Computed values

crystal & space group & method & mean ε2 of the transitions between bands from 800 to 2500 nm & mean absorption of a small sphere in water from 700 to 1350 nm [μm² per μm³] & mean absorption of a small sphere in water from 400 to 700 nm [μm² per μm³] \\
\hline
MgNbPd$_6$ & P4/mmm & r2SCAN & 29.9 & 2.6 & 9.4 \\